DFT results

When tetragonal Bi2OSe2 (space group P4/nmm) (at T = 300 K) is calculated with r2SCAN+rVV10, the lattice thermal conductivity (a) is 2.6 W/(m K) and the lattice thermal conductivity (b) is 2.6 W/(m K). When Li on Sr's site in Sr2Zr3O8 (space group C2/m) (in the growth that favours it most) is calculated with r2SCAN with HSE06 band edges (remark: further charges may be stable), the formation energy with Fermi level at valence band top (charge +1) is 1.87 eV, the formation energy with Fermi level at valence band top (charge 0) is 2.37 eV and the formation energy with Fermi level at valence band top (charge -1) is 3.56 eV. When MgZn6S6Se (space group R3m) is calculated with PBEsol, the energy of formation is -0.87 eV/atom. We ran r2SCAN+SOC on a (100) slab of tetragonal ThRh2B2C (space group I4/mmm) (7.7 Å thick layer) and found that its work function is 4.16 eV. When monoclinic ZrVO4 (space group P2/c) is calculated with r2SCAN+U, the largest spin moment within a sphere is 0.77 μB. We ran HSE06+SOC on electrons as charge carriers in tetragonal ordered Mg0.5Cd0.25Zn0.25Se (space group I-42m) and found that its Seebeck coefficient at 600 K (doping 1e+18 per cm³) is -359 μV/K, its Seebeck coefficient at 600 K (doping 1e+19 per cm³) is -174 μV/K and its Seebeck coefficient at 600 K (doping 1e+20 per cm³) is -53 μV/K. We ran optPBE-vdW on a (10-10) slab of hexagonal MgScNi (space group P-62m) (6.1 Å thick layer) and found that its work function is 3.51 eV. We ran HSE06 on a vacancy–tantalum defect pair (V_O–Ta_Hf) in ordered Hf0.5Zr0.5O2 (space group Pc) (chemically ordered alloy) (remark: some electrons of Ta_Hf–v_O(-5) may be the host's own; Ta_Hf–v_O(-5) may not be converged) and found that its transition level above valence band (-3/-5) is 5.52 eV and its transition level below conduction band (-3/-5) is 0.07 eV.